Formula	Space group	Case	Theory	Remark	Result
monoclinic NaSbS2	-	Yb_Na	r2SCAN with HSE06 band edges	further charges may be stable	zero phonon line (electron capture at charge +2) 1.16 eV; relaxation energy (electron capture at charge +2) 0.16 eV; emission peak if radiative (electron capture at charge +2) 1.01 eV; emission width at 300 K (electron capture at charge +2) 0.21 eV
orthorhombic ordered Mg0.75Hg0.25S	#31	Hg_S, Wyckoff position 2a (0, 0.84, 0.11)	r2SCAN with HSE06 band edges	further charges may be stable	zero phonon line (hole capture at charge 0) 1.69 eV; relaxation energy (hole capture at charge 0) 0.77 eV; mean phonon energy (hole capture at charge 0) 19 meV; classical barrier to nonradiative capture (hole capture at charge 0) 0.27 eV; emission peak if radiative (hole capture at charge 0) 0.92 eV; emission width at 300 K (hole capture at charge 0) 0.48 eV
kotoite-type Mg3B2O6	-	B_i	r2SCAN with HSE06 band edges	further charges may be stable	zero phonon line (hole capture at charge 0) 3.86 eV; relaxation energy (hole capture at charge 0) 1.23 eV; emission peak if radiative (hole capture at charge 0) 2.62 eV; emission width at 300 K (hole capture at charge 0) 0.94 eV
scheelite-type VLuO4	-	Va_V	r2SCAN with HSE06 band edges	further charges may be stable	zero phonon line (hole capture at charge 0) 2.14 eV; relaxation energy (hole capture at charge 0) 1.32 eV; mean phonon energy (hole capture at charge 0) 40 meV; classical barrier to nonradiative capture (hole capture at charge 0) 0.12 eV; emission peak if radiative (hole capture at charge 0) 0.81 eV; emission width at 300 K (hole capture at charge 0) 0.67 eV
tetragonal BiAg3O3	#80	Bi_Ag, at (0.03, 0.59, 0.12) on the 8b Wyckoff position	r2SCAN with HSE06 band edges	further charges may be stable	zero phonon line (hole capture at charge 0) 1.73 eV; relaxation energy (hole capture at charge 0) 0.98 eV; mean phonon energy (hole capture at charge 0) 17 meV; classical barrier to nonradiative capture (hole capture at charge 0) 0.14 eV; emission peak if radiative (hole capture at charge 0) 0.75 eV; emission width at 300 K (hole capture at charge 0) 0.54 eV
SrSnTeO6	P312	Sn on Te's site	r2SCAN with HSE06 band edges	further charges may be stable	zero phonon line (electron capture at charge -1) 1.93 eV; relaxation energy (electron capture at charge -1) 1.19 eV; mean phonon energy (electron capture at charge -1) 48 meV; lower bound on the Huang Rhys factor (electron capture at charge -1) 24.7; classical barrier to nonradiative capture (electron capture at charge -1) 0.12 eV; emission peak if radiative (electron capture at charge -1) 0.74 eV
orthorhombic ZrSr2O4	#55	La_Sr	r2SCAN with HSE06 band edges	further charges may be stable	zero phonon line (hole capture at charge 0) 4.60 eV; relaxation energy (hole capture at charge 0) 1.01 eV; mean phonon energy (hole capture at charge 0) 57 meV; lower bound on the Huang Rhys factor (hole capture at charge 0) 17.7; classical barrier to nonradiative capture (hole capture at charge 0) 3.20 eV; emission peak if radiative (hole capture at charge 0) 3.59 eV
hexagonal Al2BaO4	#173	Ba_i	r2SCAN with HSE06 band edges	further charges may be stable	zero phonon line (hole capture at charge +1) 5.12 eV; relaxation energy (hole capture at charge +1) 1.05 eV; mean phonon energy (hole capture at charge +1) 55 meV; lower bound on the Huang Rhys factor (hole capture at charge +1) 18.9; classical barrier to nonradiative capture (hole capture at charge +1) 3.97 eV; emission peak if radiative (hole capture at charge +1) 4.07 eV
Rb2SrThS4	P2/m	Sr on Rb's site, site 1e at 0.5 0.5 0	r2SCAN+rVV10 with HSE06 band edges	further charges may be stable	zero phonon line (hole capture at charge 0) 2.94 eV; relaxation energy (hole capture at charge 0) 0.43 eV; mean phonon energy (hole capture at charge 0) 27 meV; lower bound on the Huang Rhys factor (hole capture at charge 0) 16.0; classical barrier to nonradiative capture (hole capture at charge 0) 3.63 eV; emission peak if radiative (hole capture at charge 0) 2.51 eV
Li2Pt(IO3)6	P3	interstitial Li	r2SCAN with HSE06 band edges	further charges may be stable	zero phonon line (hole capture at charge 0) 2.35 eV; relaxation energy (hole capture at charge 0) 1.04 eV; mean phonon energy (hole capture at charge 0) 57 meV; lower bound on the Huang Rhys factor (hole capture at charge 0) 18.4; classical barrier to nonradiative capture (hole capture at charge 0) 0.41 eV; emission peak if radiative (hole capture at charge 0) 1.31 eV
BaSe3	P-421m	interstitial H	r2SCAN+rVV10 with HSE06 band edges	further charges may be stable	zero phonon line (electron capture at charge 0) 0.96 eV; relaxation energy (electron capture at charge 0) 0.82 eV
triclinic YPSe3S	#2	v_S	r2SCAN+rVV10 with HSE06 band edges	further charges may be stable	zero phonon line (electron capture at charge +1) 1.37 eV; relaxation energy (electron capture at charge +1) 0.45 eV; emission peak if radiative (electron capture at charge +1) 0.92 eV; emission width at 300 K (electron capture at charge +1) 0.39 eV
BaZn3V2O8(OH)2	R-3m	Al on Zn's site	r2SCAN with HSE06 band edges	further charges may be stable; By its imaginary polar vibration the perfect crystal would distort at 0 K, and these numbers are for the undistorted form	zero phonon line (hole capture at charge 0) 3.48 eV; relaxation energy (hole capture at charge 0) 1.10 eV; mean phonon energy (hole capture at charge 0) 90 meV; lower bound on the Huang Rhys factor (hole capture at charge 0) 12.3; classical barrier to nonradiative capture (hole capture at charge 0) 1.28 eV; emission peak if radiative (hole capture at charge 0) 2.38 eV
orthorhombic Ga6Ba2O11	#58	C_O, 8h position, fractional coordinates 0.14, 0.95, 0.16	r2SCAN with HSE06 band edges	further charges may be stable	zero phonon line (hole capture at charge +1) 2.34 eV; relaxation energy (hole capture at charge +1) 1.65 eV; mean phonon energy (hole capture at charge +1) 33 meV; classical barrier to nonradiative capture (hole capture at charge +1) 0.07 eV
cubic ordered Mg0.75Zn0.25O	#215	Li_Mg	r2SCAN with HSE06 band edges	further charges may be stable	zero phonon line (electron capture at charge 0) 2.67 eV; relaxation energy (electron capture at charge 0) 1.01 eV; mean phonon energy (electron capture at charge 0) 56 meV; lower bound on the Huang Rhys factor (electron capture at charge 0) 18.1; classical barrier to nonradiative capture (electron capture at charge 0) 0.67 eV; emission peak if radiative (electron capture at charge 0) 1.65 eV
monoclinic Ba2SiSe4	#11	P_Si	r2SCAN+rVV10 with HSE06 band edges	further charges may be stable	zero phonon line (hole capture at charge -1) 1.74 eV; relaxation energy (hole capture at charge -1) 0.72 eV; mean phonon energy (hole capture at charge -1) 20 meV; lower bound on the Huang Rhys factor (hole capture at charge -1) 36.3; classical barrier to nonradiative capture (hole capture at charge -1) 0.36 eV; emission peak if radiative (hole capture at charge -1) 1.02 eV